DFT results

Formula & Symmetry & Theory & √⟨v_F²⟩ [10⁵ m/s] & Plasma frequency along the a axis [eV] & Drude plasma frequency for E ∥ b [eV] & Plasma frequency for light polarized along c [eV] \\
\hline
intermetallic NiIr3 & I4/mmm, no. 139 & DFT (r2SCAN) & 4.66 & 7.13 & 7.13 & 4.69 \\
antiperovskite Y3TlC & Pm-3m & DFT (r2SCAN) & 2.52 & 0.59 & 0.59 & 0.59 \\
Zn3AsS2 & Imm2, no. 44 & DFT (r2SCAN) & 4.53 & 3.73 & 2.20 & 1.81 \\